Simulation summary

We ran r2SCAN+rVV10 on the silver platinum telluride AgPt4Te8 (space group F-43m) and found that its shear modulus is 21.1 GPa, its Young's modulus is 56.5 GPa, its Poisson ratio is 0.34, its density is 8.84 g/cm³, its hydrostatic bulk modulus is 58.4 GPa and its universal anisotropy index is 0.58.
When Hf4InGaP2 (space group P-6m2) is calculated with r²SCAN, the shear modulus is 65.8 GPa, the Young's modulus is 167 GPa, the Poisson ratio is 0.27, the density is 10.1 g/cm³, the hydrostatic bulk modulus is 120 GPa and the universal anisotropy index is 0.48.
We ran r2SCAN+rVV10 on C14H14O2 (space group P-1) and found that its shear modulus is 3.9 GPa, its Young's modulus is 10.5 GPa, its Poisson ratio is 0.35, its density is 1.40 g/cm³, its hydrostatic bulk modulus is 11.7 GPa and its universal anisotropy index is 7.8.
When the titanium indium nitride Ti2In2N (space group R-3m) is calculated with r²SCAN, the shear modulus is 57 GPa and the Young's modulus is 145 GPa.
We ran r²SCAN on VAgAu4 (space group Pmmm) and found that its shear modulus is 30.4 GPa, its Young's modulus is 84.8 GPa, its Poisson ratio is 0.40, its density is 15.3 g/cm³, its hydrostatic bulk modulus is 133 GPa and its universal anisotropy index is 6.7.
We ran r²SCAN on GeB3 (space group Imma) and found that its shear modulus is 132 GPa, its Young's modulus is 308 GPa, its Poisson ratio is 0.16, its density is 4.10 g/cm³, its hydrostatic bulk modulus is 152 GPa and its universal anisotropy index is 0.05.
When intermetallic Y12Co6Pb (space group Im-3) is calculated with r²SCAN, the shear modulus is 34.7 GPa, the Young's modulus is 85.9 GPa, the Poisson ratio is 0.24, the density is 5.84 g/cm³, the hydrostatic bulk modulus is 54.7 GPa and the universal anisotropy index is 0.00.
When PdTeI2 (space group P-1) is calculated with r2SCAN+rVV10, the shear modulus is 10.8 GPa, the Young's modulus is 27.5 GPa, the Poisson ratio is 0.28, the density is 6.47 g/cm³, the hydrostatic bulk modulus is 17.0 GPa and the universal anisotropy index is 3.9.
We ran r²SCAN on CsCN5 (space group P2_1/c) and found that its shear modulus is 7.1 GPa, its Young's modulus is 19.1 GPa, its Poisson ratio is 0.34, its density is 3.11 g/cm³, its hydrostatic bulk modulus is 19.4 GPa and its universal anisotropy index is 1.1.
We ran r²SCAN on the iron tantalum oxide Fe7TaO12 (space group Cc) and found that its shear modulus is 72 GPa and its Young's modulus is 192 GPa.
We ran r²SCAN on NaCl-type HoAs and found that its shear modulus is 60.7 GPa, its Young's modulus is 147 GPa, its Poisson ratio is 0.21, its density is 8.28 g/cm³, its hydrostatic bulk modulus is 84.9 GPa and its universal anisotropy index is 0.48.
We ran r²SCAN on Ru2HfAl (space group P4/mmm) and found that its shear modulus is 102 GPa, its Young's modulus is 263 GPa, its Poisson ratio is 0.29, its density is 11.2 g/cm³, its hydrostatic bulk modulus is 213 GPa and its universal anisotropy index is 0.12.
When the zinc manganese tin selenide ZnMnSnSe4 (space group Imma) is calculated with r²SCAN, the shear modulus is 25.8 GPa, the Young's modulus is 68.1 GPa, the Poisson ratio is 0.32, the density is 5.54 g/cm³, the hydrostatic bulk modulus is 62.1 GPa and the universal anisotropy index is 0.91.
When intermetallic Fe2MnAl (space group Amm2) is calculated with r²SCAN, the shear modulus is 71 GPa and the Young's modulus is 184 GPa.
We ran r2SCAN+rVV10 on the copper magnesium aluminum telluride CuMg3AlTe5 (space group P1) and found that its shear modulus is 17 GPa and its Young's modulus is 45 GPa.
When the lead titanium oxide Pb3TiO5 (space group P2_1) is calculated with r²SCAN, the shear modulus is 22.4 GPa, the Young's modulus is 51.8 GPa, the Poisson ratio is 0.15, the density is 7.66 g/cm³, the hydrostatic bulk modulus is 24.7 GPa and the universal anisotropy index is 0.47.